DFT results

Task: estimate the r²SCAN+D3(BJ) result for a (100) slab of LaIr₂GaGe (space group P4/nmm, no. 129) (12.6 Å film).
Answer: E_vac − EF 3.76 eV

Task: estimate the DFT (r2SCAN) result for a (011̄2) slab of Y₂Co₇ (space group R3̄m, no. 166) (top layer Y, then 2 Co).
Answer: E_vac − EF 3.38 eV

Task: estimate the DFT (PBEsol) result for a (101̄1) slab of TiMo₄ (space group R3̄m, no. 166) (11.0 Å film).
Answer: E_vac − EF 3.71 eV

Task: estimate the hybrid DFT (HSE06) result for a (001) slab of ZrMnGe (about 14 Å thick (on the ordered crystal's own axes), with Ti for the outermost Zr).
Answer: E_vac − EF 4.30 eV

Q: What does DFT (r2SCAN) give for the (102) surface of CaCo2As2 (space group I4/mmm)?
A: The E_vac − EF is 4.30 eV.

Q: What does DFT (r2SCAN) give for the (10-11) surface of Zr10Si7 (space group P-31m) (ending in Zr over Si)?
A: The E_vac − EF is 3.45 eV.

Q: What does DFT (r2SCAN) give for a (221) slab of CsCl-type RuGa?
A: The E_vac − EF is 4.78 eV.

Q: What does r²SCAN+rVV10 give for a (001) slab of BaZnBi₂ (space group I4/mmm, no. 139) (top layer a half layer of Ba, then Bi)?
A: The E_vac − EF is 2.36 eV.

Task: estimate the DFT (r2SCAN) result for a (001) slab of Ta₅Nb₄Fe (space group P4/mmm, no. 123) (top layer Nb, then Ta, Nb, Ta, Nb, Ta and Fe).
Answer: E_vac − EF 3.72 eV

Task: estimate the DFT (r2SCAN) result for a (0001) slab of LaPt₂In (space group P6₃/mmc, no. 194) (top layer Pt, then In).
Answer: E_vac − EF 4.54 eV

Task: estimate the DFT (r2SCAN) result for a (100) slab of Sr₄ZnIn₃ (space group P4/mmm, no. 123) (top layer ZnIn₃, then 4 Sr).
Answer: E_vac − EF 3.99 eV

Q: What does DFT (PBEsol) give for a (001) slab of YIr₄Ge₆ (space group I4̄2m, no. 121) (8.9 Å film)?
A: The E_vac − EF is 4.81 eV.